First-principles data

La2NiSb (Pnma), (101) surface, ending in Sb over La | r2SCAN+rVV10 | mean tensile surface stress (τ11 + τ22)/2: 0.5 N/m
Nb₆TaTi (Amm2, No. 38), constrained to the TiTaW₆ lattice | HSE06 | calculated Eg: 0.00 eV
Al₅TaLi₂ (P4/mmm, No. 123) | r²SCAN | calculated Eg: 0.00 eV
PtRu₉ (P-6m2, No. 187), pressurized to 10 GPa | r²SCAN | V/N: 13.4 Å3/atom
Hg₃MgS₂Se₂ (R3m, No. 160), (0001) plane strained biaxially by +2% | r²SCAN | out-of-plane strain normal to (0001): -1.783 %
CuNiMg₂Ge₂ (Ibam, No. 72) | r²SCAN | reflectivity at 450 nm: 37 % | reflectivity at 550 nm: 36 % | reflectivity at 633 nm: 48 % | reflectivity at 650 nm: 50 %
β-gallium(II) sulfide (P6₃/mmc, No. 194), sulfur 2p3/2 core state | HSE06 | core-level-to-VBM binding energy difference: 161.29 eV
UCaNa₂Te₄ (P2/m, No. 10) | r2SCAN+rVV10 | E_f: -1.31 eV per atom
rutile tin dioxide, aluminum substitutional on tin neighboring a zinc substitutional on tin | HSE06 (remark: the host may rearrange around Al_Sn–Zn_Sn(0); the host may rearrange around Al_Sn–Zn_Sn(-1)) | trap level Et − Ev (0/−): 1.05 eV | trap depth Ec − Et (0/−): 1.79 eV
TiHf₃O₈ (C2/m, No. 12), constrained to the Hf₃ZrO₈ lattice | GGA-PBEsol (remark: without LO-TO splitting) | top zone-centre optical mode: 736 cm^-1
CdTe₂ (Pa-3, No. 205), temperature: 900, bands: hse06, carriers: electrons, doping: 19 | AMSET without the carriers' screening of phonons (r2SCAN's bands fitted to HSE06's, with spin-orbit coupling) | AMSET-calculated electron mobility μe at 900 K: 13 cm²/(V s) | electron drift mobility along the second-best axis at T = 900 K from AMSET: 13 cm²/(V s) | fraction of electron scattering due to polar phonons in the pure crystal at 900 K: 91 % | polar optical phonon scattering rate of electrons in the pure crystal at 900 K: 194.6 per ps | μn from AMSET at 900 K and 10¹⁹ electrons/cm³: 12 cm²/(V s) | σ (AMSET, ne = 10¹⁹ cm⁻³, T = 900 K): 19 S/cm
YSbTe (Pnma, No. 62) | r2SCAN+rVV10 | average QTAIM charge of Y: 1.76 e | average QTAIM charge of Sb: -0.60 e | average QTAIM charge of Te: -1.15 e
Ga₂Mn (P4/mmm, No. 123) | r²SCAN | imaginary part of the interband dielectric function at 0.5 eV: 37 | imaginary part of the interband dielectric function at 0.75 eV: 14 | imaginary part of the interband dielectric function at 1 eV: 8.5 | imaginary part of the interband dielectric function at 1.25 eV: 11 | imaginary part of the interband dielectric function at 1.5 eV: 8.6 | imaginary part of the interband dielectric function at 2 eV: 12
CrCsSe₂ (R-3m, No. 166) | HISS | calculated Eg: 1.95 eV
Ti₆Ba₂O₁₁N₂ (Cm, No. 8) | r²SCAN | effective electron mass in the b direction: 1.9 m0 | electron mass 3° off the c-axis: 30 m0
AlNdGe₂O₇ (P2₁/c, No. 14), 300 K | r²SCAN | frequency at which the normalised accumulated lattice thermal conductivity reaches 50%: 61 cm^-1 | frequency at which the normalised accumulated lattice thermal conductivity reaches 90%: 131 cm^-1
ScAsO4 (Cmcm) | r²SCAN | principal component of the electric field gradient at the scandium site: -5.60 ×10²¹ V/m² | ηQ(Sc): 0.48 | magnitude of CQ(Sc): 29.8 MHz | maximum scandium nuclear quadrupole resonance (NQR) frequency: 6.23 MHz | principal component of the electric field gradient at the arsenic site: -5.20 ×10²¹ V/m² | ηQ(As): 0.57
AgCo₃Ru₂ (P4/mmm, No. 123) | HSE06 (remark: doubtful: it relaxed to a cell whose proportions differ from the given one's by over 8%) | lowest optical-branch frequency at the BZ center (negative for an imaginary mode): 75.18 cm^-1
AlInMnTe₄ (I-4, No. 82) | r2SCAN+rVV10 | average spin moment per Mn atom including induced moments: 5 μ_B
Au₂Ca (Imma, No. 74) | r²SCAN | plasma energy ħω_p along a: 6.0 eV | Drude plasma frequency along b: 4.6 eV | ħω_p,c: 5.4 eV
Ga₂Zn₂ZrSc (P-3m1, No. 164) | r²SCAN | reflectance dip wavelength: 430 nm | reflectivity at the dip: 42 %
VBeLa₃S₇ (P6₃, No. 173) | r²SCAN | Bader volume averaged over La sites: 21.0 Å^3 | Bader volume averaged over Be sites: 2.0 Å^3 | Bader volume averaged over V sites: 9.6 Å^3 | Bader volume averaged over S sites: 27.7 Å^3
BaBiO₄B (C2/m, No. 12) | r²SCAN | shear modulus: 26.3 GPa | modulus of elasticity: 67.6 GPa | Poisson ratio (ν): 0.29 | density: 6.38 g cm⁻³ | bulk modulus −V(∂P/∂V): 48.4 GPa | universal anisotropy: 1.6
SnSr₄S₅ (I4, No. 79) | r2SCAN+rVV10 | mean phonon frequency ⟨ω⟩ for Sr atoms: 121 cm^-1 | mean phonon frequency ⟨ω⟩ for Sn atoms: 83 cm^-1 | mean phonon frequency ⟨ω⟩ for S atoms: 196 cm^-1
h-boron nitride (P6₃/mmc, No. 194), boron-on-nitrogen antisite neighboring a carbon substitutional on nitrogen | r²SCAN (remark: B_N–C_N(+3) may not be converged) | trap level Et − Ev (3+/+): -0.52 eV
Sc₂ZnS₄ (Fd-3m, No. 227), electrons in the conduction band | r2SCAN + spin-orbit coupling (remark: The undoped crystal's own electrons and holes change the coefficient by 10 μV/K or more up to 10¹⁸ per cm³ at 900 K, and the second set's often at heavier doping and lower temperature too. Those values hang on the gap, and on giving electrons and holes the same relaxation time. r2SCAN usually makes a gap too narrow. HSE06 gives these bands a gap of 1.53 eV) | highest power factor normalised by the relaxation time at 300 K: 2.2 ×10¹⁰ W/(m K² s) | highest power factor normalised by the relaxation time at 600 K: 6.0 ×10¹⁰ W/(m K² s) | highest power factor normalised by the relaxation time at 900 K: 11 ×10¹⁰ W/(m K² s)
orthorhombic AgCsCl₂, vanadium substitutional on silver | r2SCAN+rVV10 with HSE06 band edges (remark: further charges may be stable) | 0–0 transition energy for electron capture starting from charge state +2: 2.87 eV | lattice relaxation energy for electron capture by the +2 charge state: 0.82 eV | mean phonon energy ħω for electron capture at q = +2: 32 meV | lower bound to the Huang-Rhys S factor for electron capture at a centre in charge state +2: 25.9 | classical ΔEb for nonradiative electron capture at charge +2: 1.28 eV | vertical emission energy for radiative electron capture by the +2 state: 2.05 eV
Nb₂TaHfC₂N₂ (I4/mmm, No. 139) | linear response in PBEsol | electron-phonon coupling parameter λel-ph: 1.12
Bi₂S₂Se (Immm, No. 71) | r²SCAN | V/N: 30.1 Å3/atom
ferroelectric lithium niobate (11-20), terminated by half a layer of O over half a layer of O and O | r²SCAN | O surface-atom displacement along the outward normal, referenced to the slab center: -0.03 Å
Cs₃BS₂O (Pm, No. 6) | HSE06 | calculated Eg: 2.28 eV
SrPtGe3 (I4mm), electrons | HSE06 + spin-orbit coupling | Seebeck coefficient (1e+18 cm⁻³ doping, 900 K): -9 μV/K | Seebeck coefficient (1e+19 cm⁻³ doping, 900 K): -9 μV/K | Seebeck coefficient (1e+20 cm⁻³ doping, 900 K): -9 μV/K | Seebeck coefficient (1e+21 cm⁻³ doping, 900 K): -10 μV/K